Simulation summary

| Compound | Space group | Case | Method | Result | expt. |
|---|---|---|---|---|---|
| Zn2P2S6 | P-1 | - | r²SCAN | volumetric mass density 2.89 g/cm3; decomposition energy (negative if stable) 26 meV per atom; crystal binding energy relative to isolated atoms 3.25 eV atom⁻¹ | Zn2P2S6 (monoclinic, C2/m): density 3.24 g/cm³ (calculated from X-ray cell) |
| DyMgIn | P-62m | - | r²SCAN | volumetric mass density 6.64 g/cm3; decomposition energy (negative if stable) -82 meV per atom; DOS at the Fermi level 0.13 per eV per atom | - |
| Tc2MoV2Cl15 | C2 | - | r²SCAN+rVV10 | volumetric mass density 3.46 g/cm3; decomposition energy (negative if stable) 6 meV per atom; crystal binding energy relative to isolated atoms 3.79 eV atom⁻¹ | - |
| Re2La3N6 | I4/mmm | - | r²SCAN | volumetric mass density 9.33 g/cm3; crystal binding energy relative to isolated atoms 6.17 eV atom⁻¹; DOS at the Fermi level 0.33 per eV per atom | - |
| MnAgCl3 | P6322 | - | r²SCAN+rVV10 | volumetric mass density 4.23 g/cm3; decomposition energy (negative if stable) 36 meV per atom; crystal binding energy relative to isolated atoms 3.35 eV atom⁻¹ | - |
| LiBr·H2O | Pmma | - | GGA-PBE | volumetric mass density 2.62 g/cm3; decomposition energy (negative if stable) -1 meV per atom; crystal binding energy relative to isolated atoms 3.39 eV atom⁻¹ | LiBr(H2O) (phase not stated): density 2.51 g/cm³ |
| LaKSe2 | R-3m | - | GGA-PBE | volumetric mass density 4.24 g/cm3; decomposition energy (negative if stable) -137 meV per atom; crystal binding energy relative to isolated atoms 4.41 eV atom⁻¹ | - |
| La2PdSe4 | I4/mmm | - | r²SCAN+rVV10 | volumetric mass density 6.23 g/cm3; decomposition energy (negative if stable) 183 meV per atom; crystal binding energy relative to isolated atoms 5.00 eV atom⁻¹; DOS at the Fermi level 0.97 per eV per atom | - |
| Ag2SeO4 | Fd-3m | - | r²SCAN | volumetric mass density 6.26 g/cm3; decomposition energy (negative if stable) 26 meV per atom; crystal binding energy relative to isolated atoms 3.30 eV atom⁻¹ | - |
| Sr5BaO6 | P4/mmm | - | r²SCAN | volumetric mass density 5.18 g/cm3; decomposition energy (negative if stable) 23 meV per atom; crystal binding energy relative to isolated atoms 5.25 eV atom⁻¹ | - |
| Ba3RaN | P63/mmc | - | r²SCAN | volumetric mass density 4.02 g/cm3; crystal binding energy relative to isolated atoms 2.77 eV atom⁻¹ | - |
| Cr3VS6 | Imm2 | - | r²SCAN | volumetric mass density 3.53 g/cm3; crystal binding energy relative to isolated atoms 4.31 eV atom⁻¹ | - |
| Zn7Ni2Y | Cmmm | no spin | r²SCAN | volumetric mass density 7.59 g/cm3; crystal binding energy relative to isolated atoms 2.61 eV atom⁻¹; DOS at the Fermi level 0.47 per eV per atom | - |
| LaCrO3 | Pnma | - | GGA-PBE | volumetric mass density 6.66 g/cm3; decomposition energy (negative if stable) -77 meV per atom; crystal binding energy relative to isolated atoms 6.32 eV atom⁻¹ | density 6.74 g/cm³ (perovskite) |
| Zr2Cu | I4/mcm | - | r²SCAN+rVV10 | volumetric mass density 7.24 g/cm3; crystal binding energy relative to isolated atoms 5.47 eV atom⁻¹; DOS at the Fermi level 1.288 per eV per atom | - |
| half-Heusler CoVGe | - | - | r²SCAN | volumetric mass density 7.41 g/cm3; decomposition energy (negative if stable) -95 meV per atom; crystal binding energy relative to isolated atoms 4.80 eV atom⁻¹ | - |
| Tl2Nb4C3 | P-3m1 | - | r²SCAN | volumetric mass density 10.02 g/cm3; crystal binding energy relative to isolated atoms 6.28 eV atom⁻¹; DOS at the Fermi level 0.351 per eV per atom | - |
| CrScB4 | P6/mmm | - | r²SCAN | volumetric mass density 4.41 g/cm3; crystal binding energy relative to isolated atoms 6.03 eV atom⁻¹; DOS at the Fermi level 0.275 per eV per atom | - |
| CsSiI3 | R3m | - | r²SCAN+rVV10 | volumetric mass density 4.42 g/cm3; decomposition energy (negative if stable) 120 meV per atom; crystal binding energy relative to isolated atoms 2.80 eV atom⁻¹ | - |
| CaIr2Be2 | P4/nmm | - | r²SCAN | volumetric mass density 10.03 g/cm3; crystal binding energy relative to isolated atoms 5.21 eV atom⁻¹; DOS at the Fermi level 0.57 per eV per atom | - |
| VTiLiF6 | C2/c | - | r²SCAN | volumetric mass density 3.62 g/cm3; decomposition energy (negative if stable) 1 meV per atom; crystal binding energy relative to isolated atoms 5.14 eV atom⁻¹ | - |
| Cs4IO6(IO3)2 | R-3m | - | r²SCAN | volumetric mass density 4.73 g/cm3; crystal binding energy relative to isolated atoms 2.95 eV atom⁻¹; DOS at the Fermi level 0.40 per eV per atom | - |
| Ruddlesden-Popper Al2La2SrO7 | - | - | GGA-PBE | volumetric mass density 5.97 g/cm3; decomposition energy (negative if stable) 19 meV per atom; crystal binding energy relative to isolated atoms 6.42 eV atom⁻¹ | - |
| BeTi2O10As2 | Fdd2 | - | r²SCAN | volumetric mass density 3.80 g/cm3; crystal binding energy relative to isolated atoms 5.47 eV atom⁻¹ | - |